First-principles data

formula; space group; system; theory; result
Ca4PrO(BO3)3; Cm; -; revPBE+D3; formation energy -2.96 eV per atom
MoFe3Si2; P4/mmm; -; LDA; density of states within about 0.2 eV of the Fermi level 0.548 states/eV per atom
Lu2WO6(112) surface; P212121; -; r2SCAN; surface energy 1.09 J/m²
TaAl12; Im-3; -; r2SCAN; formation energy -0.04 eV per atom
Pb2InI5; I4/mcm; -; r2SCAN+rVV10; "gap slope with pressure -53.2 meV/GPa; calculated gap slope with log volume 1.11 eV; calculated least direct gap slope with log volume 0.96 eV; hydrostatic bulk modulus 20.9 GPa"
Sr3Ag2Au; Cmmm; -; r2SCAN; "electrons per atom (filled shells, Ag 4d) 9.9; band centre from the Fermi level (filled shells, Ag 4d) -4.96 eV; electrons per atom (filled shells, Au 5d) 9.9; band centre from the Fermi level (filled shells, Au 5d) -4.58 eV"
Cu2BeSiS4; I-42m; neutral Cu vacancy, copper chemical potential at its upper limit; r2SCAN; unrelaxed formation energy 0.61 eV
ScNbTc; P4/nmm; -; r2SCAN+rVV10; volume 18.2 Å³ per atom